With the Boltzmann equation for a metal (r2SCAN, scaled by Ziman's formula, with PBEsol's spin-orbit correction), we obtain for VWC [P2₁2₁2] (spin-orbit: if heavy) a phonon contribution to the resistivity at 77 K from Ziman's formula with the r2SCAN functional and any spin-orbit coupling (SOC) correction of 4.20 μΩ·cm. Calculations on PtIrTe₃ [R3̄m] with the Boltzmann equation for a metal (r2SCAN, scaled by Ziman's formula, with PBEsol's spin-orbit correction) yield a phonon contribution to the resistivity at 77 K from Ziman's formula with the r2SCAN functional and any spin-orbit coupling (SOC) correction of 8.28 μΩ·cm.